DFT results

According to PBE, FeScBi₂O₆ [No. 146] has a volume of the conventional unit cell (hexagonal axes) of 407.3 Å³, a number of atoms in the cell of 30 and a volume per atom of 13.58 Å³. At the r²SCAN level, Ni₄SrSi₄ [No. 137] shows a volume of the conventional unit cell of 253.4 Å³ and a number of atoms in the cell of 18. According to r2SCAN+rVV10, C₁₀H₁₂O₂S₄W [No. 2] has a volume of the conventional unit cell (Z = 2) of 698.3 Å³. According to LDA, Ga₄P₃N [No. 215] has a volume of the conventional unit cell of 139.3 Å³, a number of atoms in the cell of 8 and a volume per atom of 17.42 Å³. According to GFN1-xTB (tight binding), SiC₁₁ [No. 187] has a volume of the conventional unit cell of 119.3 Å³, a number of formula units Z of 1 and a volume per atom of 9.939 Å³. At the r²SCAN level, YCmH₃ [No. 227] shows a volume of the conventional unit cell (80 atoms) of 1163 Å³. At the MACE-MPA-0+D3(BJ) (machine-learned potential) level, body-centered tetragonal ZnO shows a volume of the conventional unit cell (Z = 4) of 101.8 Å³. At the r²SCAN level, rock-salt GeSe [Fm-3m] shows a volume of the conventional unit cell of 176.3 Å³ and a number of formula units Z of 4. At the r²SCAN level, Cu₃Cr₃Nb₄ [No. 164] shows a volume of the conventional unit cell of 1182 Å³ and a number of atoms in the cell of 80. At the PBEsol level, Ni2HfSi [Pmma] shows a volume of the conventional unit cell (Z = 2) of 105.9 Å³. At the rSCAN level, SnGe₃Te₄ [No. 47] shows a volume of the conventional unit cell of 225.4 Å³, a number of formula units Z of 1 and a volume per atom of 28.17 Å³. At the LDA level, ZnAt2 [P-3m1] shows a volume of the conventional unit cell (3 atoms) of 97.25 Å³ and a volume per atom of 32.42 Å³.